Calculated properties

r²SCAN gives Cu3ScTi3O9 (P3) a density of 4.65 g/cm³, an energy above competing phases of 92 meV/atom and a cohesive energy of 5.99 eV/atom.